Computed values

DFT (LDA) gives Ga2Al4AsSb5 (space group P3m1) a volume of the conventional unit cell (Z = 1) of 330.8 Å³ and a volume per atom of 27.57 Å³.
DFT-PBEsol gives ZrTi3Ge4Si4 (space group C2) a volume of the conventional unit cell of 366.2 Å³ and a number of formula units Z of 2.
hybrid DFT (HSE06) gives zinc selenide (space group R3m) a volume of the conventional unit cell (hexagonal axes) of 417.1 Å³, a number of atoms in the cell of 18 and a volume per atom of 23.17 Å³.
DFT-PBEsol gives RuCu<sub>4</sub>Ag<sub>4</sub> (space group I4/mmm) a cell volume of 252.5 Å³ and a number of formula units Z of 2.
r²SCAN+rVV10 gives Mn2VS4 (space group Cm) a unit cell volume of 240.5 Å³ and a number of formula units Z of 2.
rVV10 predicts that NiAs-type PtSn (space group P6<sub>3</sub>/mmc) has a unit-cell volume of 86.40 Å³, a number of atoms in the cell of 4 and a volume per atom of 21.60 Å³.
DFT (r2SCAN) predicts that Na<sub>2</sub>TlPBr<sub>6</sub> (space group R-3) has a cell volume (hexagonal axes) of 993.0 Å³ and a number of atoms in the cell of 30.
DFT (r2SCAN) predicts that Sb<sub>3</sub>AsTe<sub>3</sub> (space group R3m) has a volume of the conventional unit cell (hexagonal axes, 21 atoms) of 660.7 Å³.
HSE12 predicts that VTa2N3 (space group R32) has a unit-cell volume (hexagonal axes, Z = 3) of 178.7 Å³.
r²SCAN+rVV10 gives KPt<sub>4</sub>Ge<sub>2</sub> (space group P4<sub>2</sub>/mnm) a unit cell volume (14 atoms) of 244.0 Å³ and a volume per atom of 17.43 Å³.
SevenNet-l3i5 (machine-learned potential) predicts that Zn<sub>2</sub>OSe (space group I-42d) has a unit cell volume of 277.1 Å³, a number of atoms in the cell of 16 and a volume per atom of 17.32 Å³.
PET-MAD-S 1.6 (machine-learned potential) predicts that Ag<sub>5</sub>CuIn<sub>2</sub> (space group Pmm2) has a unit-cell volume of 140.6 Å³ and a number of atoms in the cell of 8.